First-principles data

SrNiRuAs$_{2}$ (space group I-4m2) by r²SCAN → energy above the hull (EAH) 47 meV per atom, cohesive energy of the solid 4.40 eV atom⁻¹, DOS at the Fermi level 0.64 per eV per atom, unrenormalised electronic heat capacity coefficient 7.50 mJ/(mol K²), density 6.85 g/cc
Ti$_{6}$CuTe$_{2}$ (space group P-62m) by PBEsol+DMFT → linear specific heat coefficient γ 15.039 mJ/(mol K²)
PdNi2Cd (space group P4/mmm) by PBEsol+DMFT → linear specific heat coefficient γ 51.32 mJ/(mol K²)
ScHfPd4Ga2 (space group P-6m2) by r²SCAN → energy above the hull (EAH) 26 meV per atom, cohesive energy of the solid 4.87 eV atom⁻¹, DOS at the Fermi level 0.57 per eV per atom, unrenormalised electronic heat capacity coefficient 10.72 mJ/(mol K²), density 9.69 g/cc, DFT+SOC formation energy -0.811 eV atom⁻¹
YTh$_{4}$N$_{5}$ (space group R-3m) by r2SCAN, quasi-harmonic to first order, at constant pressure, with the electrons' part, if any → C$_{p}$(300 K) from r2SCAN 227 J/(mol K)
Cr2B3 (space group Cmcm), +3.6% shear strain between [100] and [001] by PBEsol+DMFT → linear specific heat coefficient γ 11.045 mJ/(mol K²)
SrLa$_{2}$Zn$_{3}$ (space group P4/mmm) by r²SCAN → energy above the hull (EAH) 27 meV per atom, cohesive energy of the solid 2.63 eV atom⁻¹, DOS at the Fermi level 0.72 per eV per atom, unrenormalised electronic heat capacity coefficient 10.20 mJ/(mol K²), density 5.68 g/cc
Sc2Ni2Si (space group Immm), -2.25% biaxial strain in the (001) plane by PBEsol+DMFT → linear specific heat coefficient γ 11.850 mJ/(mol K²)
Nb$_{3}$C$_{2}$ (space group R-3c), at the lattice parameters of Zr$_{3}$C$_{2}$ by PBEsol+DMFT → linear specific heat coefficient γ 9.495 mJ/(mol K²)
InVO$_{4}$ (indium vanadate) (space group Cmcm) by r2SCAN, quasi-harmonic to first order, at constant pressure, with the electrons' part, if any → C$_{p}$(300 K) from r2SCAN 110.4 J/(mol K)
PtCu2Al4 (space group Cmmm) by r²SCAN → lowest q = 0 optical phonon frequency ν$_{opt}$ (minus sign if imaginary) 82.43 cm^-1, orientation-averaged linear thermal expansion coefficient α$_{L}$(300 K) 11.63 ×10⁻⁶ K⁻¹, thermodynamic Grüneisen parameter γ$_{th}$ at 300 K 1.896, heat capacity at 300 K under constant pressure 162.19 J/(mol K), S(298.15 K) 200.27 J/(mol K)
Ga2NAs (space group R3m) by PET-OMAD-S (machine-learned potential) → lowest q = 0 optical phonon frequency ν$_{opt}$ (minus sign if imaginary) 80.80 cm^-1, orientation-averaged linear thermal expansion coefficient α$_{L}$(300 K) 9.399 ×10⁻⁶ K⁻¹, basal-plane linear expansion coefficient α$_{⊥}$ at 300 K 15.91 ×10⁻⁶ K⁻¹, linear thermal expansion coefficient parallel to the c axis at 300 K -3.627 ×10⁻⁶ K⁻¹, thermodynamic Grüneisen parameter γ$_{th}$ at 300 K 1.222, heat capacity at 300 K under constant pressure 87.52 J/(mol K)
CuAg$_{4}$Au$_{4}$ (space group I4/mmm) by r²SCAN → energy above the hull (EAH) 39 meV per atom, cohesive energy of the solid 3.26 eV atom⁻¹, DOS at the Fermi level 0.27 per eV per atom, unrenormalised electronic heat capacity coefficient 5.76 mJ/(mol K²), density 14.1 g/cc, DFT+SOC formation energy -0.031 eV atom⁻¹
Mg3FePt4 (space group P4/mmm) by r²SCAN → energy above the hull (EAH) 19 meV per atom, cohesive energy of the solid 4.82 eV atom⁻¹, DOS at the Fermi level 0.30 per eV per atom, unrenormalised electronic heat capacity coefficient 5.68 mJ/(mol K²), density 12.44 g/cc, DFT+SOC formation energy -0.719 eV atom⁻¹
HfV$_{6}$Sn$_{6}$ (space group P6/mmm) by r²SCAN → energy above the hull (EAH) 0.0 meV per atom, cohesive energy of the solid 4.35 eV atom⁻¹, DOS at the Fermi level 0.41 per eV per atom, unrenormalised electronic heat capacity coefficient 12.5 mJ/(mol K²), density 8.41 g/cc, DFT+SOC formation energy -0.201 eV atom⁻¹
Bi$_{3}$GaSe$_{6}$ (space group P2$_{1}$/m) by PET-MAD, harmonic, on a structure that the potential relaxed and DFT didn't → upper edge divided by lower edge of the lowest-frequency gap in the phonon spectrum computed with a machine-learning force field (1 without a gap) 1.08, ZPE (MLIP) 21.3 meV per atom, harmonic lattice entropy at 298 K from ML force field phonons 443 J/(mol K)
Ca$_{2}$CuAu$_{4}$Ge$_{3}$ (space group P-4m2) by r²SCAN → energy above the hull (EAH) 54 meV per atom, cohesive energy of the solid 3.78 eV atom⁻¹, DOS at the Fermi level 0.33 per eV per atom, unrenormalised electronic heat capacity coefficient 7.9 mJ/(mol K²), density 9.52 g/cc, DFT+SOC formation energy -0.463 eV atom⁻¹
ordered Mo$_{0.5}$W$_{1.5}$O$_{3}$ (space group R3) by PBEsol+DMFT → linear specific heat coefficient γ 0.745 mJ/(mol K²)
HfTi2PtAu2Al3 (space group Amm2) by PBEsol+DMFT → linear specific heat coefficient γ 10.017 mJ/(mol K²)
adamite (Zn$_{2}$(AsO$_{4}$)(OH)) by r²SCAN → constant-volume heat capacity at 50 K 28.8 J/(mol K), constant-volume heat capacity at 100 K 71.1 J/(mol K), constant-volume heat capacity at 200 K 126.0 J/(mol K), constant-volume heat capacity at 298 K 157.5 J/(mol K), constant-volume heat capacity at 600 K 196.2 J/(mol K), constant-volume heat capacity at 1000 K 209.7 J/(mol K)
Sr$_{4}$Rh$_{2}$Zn$_{3}$ (space group C2/m) by r²SCAN → energy above the hull (EAH) 36 meV per atom, cohesive energy of the solid 2.82 eV atom⁻¹, DOS at the Fermi level 0.56 per eV per atom, unrenormalised electronic heat capacity coefficient 11.97 mJ/(mol K²), density 5.17 g/cc
ordered LaHf$_{0.5}$Zr$_{0.5}$Pt (space group Ibam) by r²SCAN → energy above the hull (EAH) 0.0 meV per atom, cohesive energy of the solid 6.13 eV atom⁻¹, DOS at the Fermi level 0.78 per eV per atom, unrenormalised electronic heat capacity coefficient 5.52 mJ/(mol K²), density 10.11 g/cc, DFT+SOC formation energy -0.922 eV atom⁻¹
CHKN$_{2}$ (potassium hydrogen cyanamide) (space group P2$_{1}$2$_{1}$2$_{1}$) by r2SCAN+rVV10 → constant-volume heat capacity at 50 K 24.0 J/(mol K), constant-volume heat capacity at 100 K 47.5 J/(mol K), constant-volume heat capacity at 200 K 66.5 J/(mol K), constant-volume heat capacity at 298 K 77.5 J/(mol K), constant-volume heat capacity at 600 K 97.0 J/(mol K), constant-volume heat capacity at 1000 K 108.5 J/(mol K)
LaRu$_{2}$As$_{2}$ (space group I4/mmm) by r²SCAN → constant-volume heat capacity at 50 K 41.0 J/(mol K), constant-volume heat capacity at 100 K 80.0 J/(mol K), constant-volume heat capacity at 200 K 109.5 J/(mol K), constant-volume heat capacity at 298 K 117.0 J/(mol K), constant-volume heat capacity at 600 K 123.0 J/(mol K), constant-volume heat capacity at 1000 K 124.0 J/(mol K)